formula	space group	functional	remark	total magnetic moment [μB per formula unit]
barium monofluoride	P4/nmm	vdW-DF3-opt2	-	0.00
kesterite Ag2ZnSnTe4	-	HSE06+D3	-	0.00
Tl2InVF6	Fm-3m	DFT (PBE)	another spin order may be lower	2.0
B11 TiAg	P4/nmm	r2SCAN meta-GGA	-	0.00